DFT results

intermetallic Ta5CoRu5Pt (Imm2), +4.5% shear deformation between [010] and [001] | DFT-r2SCAN | calculated Eg 0.00 eV